DFT results

At the r²SCAN level, Ga<sub>2</sub>PAs in R-3m shows a cell volume (hexagonal axes) of 214.0 Å³ and a number of formula units Z of 3.
According to SOGGA, Li<sub>3</sub>PTe<sub>4</sub> in Pmn2<sub>1</sub> has a cell volume (Z = 2) of 444.7 Å³.
According to rev-vdW-DF2, PbSnSSe in Pm has a cell volume of 215.3 Å³, a number of formula units Z of 2 and a volume per atom of 26.92 Å³.
At the GGA-PBEsol level, MgCu<sub>2</sub>Ga intermetallic in Fm-3m shows a cell volume of 218.4 Å³, a number of formula units Z of 4 and a volume per atom of 13.65 Å³.
According to PET-MAD-S 1.6 (machine-learned potential), Au2InGaO4 in P-6m2 has a cell volume (16 atoms) of 214.2 Å³.
According to GGA-PBEsol, the silver zirconium selenide AgZrSe<sub>2</sub> in P-3m1 has a cell volume of 82.79 Å³ and a number of formula units Z of 1.
According to PET-OMat-S (machine-learned potential), TaPdCuIn intermetallic in F-43m has a cell volume (Z = 4) of 263.9 Å³.
According to HSE, the thallium lead bismuth oxide TlPb<sub>2</sub>BiO<sub>4</sub> in P4mm has a cell volume of 175.3 Å³ and a number of formula units Z of 1.
At the MACE-MPA-0 (machine-learned potential) level, the zinc indium oxide ZnIn<sub>2</sub>O<sub>4</sub> in Cmcm shows a cell volume of 339.5 Å³ and a number of formula units Z of 4.
According to r²SCAN, the barium platinum oxide Ba<sub>4</sub>PtO<sub>6</sub> in R-3c has a cell volume (hexagonal axes, 66 atoms) of 1155 Å³.
According to r²SCAN, KAlSi2O6 in P1 has a cell volume (20 atoms) of 305.8 Å³.
At the GGA-PBEsol level, Sc<sub>3</sub>Pd<sub>2</sub> intermetallic in P4/mmm shows a cell volume (10 atoms) of 187.1 Å³ and a volume per atom of 18.71 Å³.